Simulation summary

We ran r²SCAN on ZrCrAs2 (P-3m1) and found that its unit-cell volume (4 atoms) is 75.04 Å³. We ran GGA-PBE on vanadium(IV) oxyfluoride (Ima2) and found that its unit-cell volume is 212.8 Å³, its number of formula units Z is 4 and its volume per atom is 13.30 Å³. We ran r²SCAN on Al5Ca3NaO13Si (P1) and found that its unit-cell volume (23 atoms) is 335.3 Å³ and its volume per atom is 14.58 Å³. When ThMgSn (I4/mmm) is calculated with r²SCAN, the unit-cell volume is 326.3 Å³, the number of formula units Z is 4 and the volume per atom is 27.19 Å³. We ran GGA-PBEsol on Al3GaW8 (Immm) and found that its unit-cell volume is 368.3 Å³ and its number of formula units Z is 2. When Ge2SbTe2 (R3m) is calculated with r²SCAN+D4, the unit-cell volume (hexagonal axes) is 858.6 Å³, the number of atoms in the cell is 30 and the volume per atom is 28.62 Å³. We ran r²SCAN+rVV10 on CsAuBr3 (Pm-3m) and found that its unit-cell volume (Z = 1) is 154.2 Å³. We ran PET-MAD-S 1.6 (machine-learned potential) on HNNi2 (P-4m2) and found that its unit-cell volume (Z = 1) is 33.68 Å³. We ran r²SCAN+rVV10 on Bi30CrGdS8Se40 (P1) and found that its unit-cell volume is 2391 Å³ and its number of atoms in the cell is 80. When BaBiO3 (Pm-3m) is calculated with GGA-PBE, the unit-cell volume is 86.43 Å³ and the number of atoms in the cell is 5. When MnNi2Si (Fm-3m) is calculated with r²SCAN, the unit-cell volume (Z = 4) is 181.8 Å³ and the volume per atom is 11.36 Å³. We ran PET-OMat-S (machine-learned potential) on Zr4AlN3 (P63/mmc) and found that its unit-cell volume (Z = 2) is 229.5 Å³.